r²SCAN gives B2 cesium auride (CsAu) a 50 K vibrational entropy of 45.0 J/(mol K), a 100 K vibrational entropy of 77.0 J/(mol K), a 200 K vibrational entropy of 110.8 J/(mol K), a 298 K vibrational entropy of 130.6 J/(mol K), a 600 K vibrational entropy of 165.4 J/(mol K) and a 1000 K vibrational entropy of 191.0 J/(mol K).